DFT results

According to r²SCAN+rVV10, RbIn$_{4}$IBr$_{4}$ (space group P4) has a magnetic moment of 0.00 μB/atom.